When GaAl2AsS3 (Cm) is calculated with r2SCAN+rVV10, the cell volume V (Z = 2) is 310.0 Å³.
We ran PBEsol on ordered InP0.5As0.5 (Pmc2_1, #26) and found that its volume of the conventional unit cell (8 atoms) is 214.0 Å³ and its volume per atom is 26.76 Å³.
When Bi4GeTe7 (P-3m1, #164) is calculated with r2SCAN+rVV10, the cell volume V (12 atoms) is 402.1 Å³.
When Au2CeGa2 (I4/mmm, #139) is calculated with PBEsol, the volume of the unit cell is 196.5 Å³ and the number of atoms in the cell is 10.
When Ba3Cl2Sn (Immm, #71) is calculated with PBEsol, the cell volume is 434.9 Å³ and the number of atoms in the cell is 12.
When Hf4MnSb (P4/mcc, #124) is calculated with PBE, the cell volume is 251.8 Å³ and the number of formula units Z is 2.
When Hf2OsRe (Fm-3m, #225) is calculated with PBEsol, the unit cell volume (Z = 4) is 269.9 Å³ and the volume per atom is 16.87 Å³.
When Nb2Fe3Mo (R-3m) is calculated with PBEsol, the unit-cell volume (hexagonal axes, Z = 3) is 241.2 Å³ and the volume per atom is 13.40 Å³.
We ran r2SCAN+SOC on AlGa2Mo (I4/mmm, #139) and found that its conventional cell volume (8 atoms) is 118.2 Å³.
When CdHg2Zn2Te5 (R3m) is calculated with LDA, the cell volume (hexagonal axes) is 910.5 Å³ and the number of atoms in the cell is 30.
We ran PBEsol on La4PTeSe2 (P2/m) and found that its volume of the unit cell (Z = 1) is 228.0 Å³.
When LaRh2SnP (P4/nmm) is calculated with r2SCAN, the cell volume V is 196.4 Å³ and the number of atoms in the cell is 10.
When As4Ca3Cd2 (C2/m, #12) is calculated with HSE06, the volume of the conventional unit cell (18 atoms) is 438.8 Å³ and the volume per atom is 24.38 Å³.
When CaLi4MgSn2 (R-3m, #166) is calculated with MACE-MPA-0 (machine-learned potential), the unit cell volume (hexagonal axes) is 480.4 Å³, the number of formula units Z is 3 and the volume per atom is 20.02 Å³.
When β-uranium disilicide is calculated with PBEsol, the unit cell volume (Z = 1) is 52.14 Å³.
We ran SCAN on Ge2PtZr (P4/nmm, #129) and found that its volume of the conventional unit cell is 135.4 Å³, its number of atoms in the cell is 8 and its volume per atom is 16.92 Å³.
We ran r2SCAN+rVV10 on BN2Sc (Pmma, #51) and found that its volume of the unit cell is 80.12 Å³ and its number of atoms in the cell is 8.
We ran rVV10 on Mo3S2Se6Sn (P3m1, #156) and found that its cell volume V (Z = 1) is 260.9 Å³ and its volume per atom is 21.74 Å³.
When MgPb4Se4Te (I4/m, #87) is calculated with r2SCAN, the unit cell volume is 579.8 Å³, the number of atoms in the cell is 20 and the volume per atom is 28.99 Å³.
We ran PBEsol on Cu2RuTi6Zn3 (Cmmm, #65) and found that its volume of the unit cell is 347.6 Å³, its number of atoms in the cell is 24 and its volume per atom is 14.48 Å³.
We ran r2SCAN+rVV10 on HgRb2SnTe4 (I-42m, #121) and found that its cell volume V (16 atoms) is 573.1 Å³.
When AlGa3S4Sn4 (Pm, #6) is calculated with r2SCAN+rVV10 (remark: doubtful: the cell's symmetry or starting geometry may have kept it from a lower structure), the cell volume is 288.8 Å³, the number of formula units Z is 1 and the volume per atom is 24.07 Å³.
When Ag (metallic silver) is calculated with PBE, the cell volume V is 72.21 Å³ and the number of atoms in the cell is 4.
We ran PET-MAD-S 1.6 (machine-learned potential) on Li4SrBi2 (R-3m) and found that its unit-cell volume (hexagonal axes, Z = 3) is 516.1 Å³.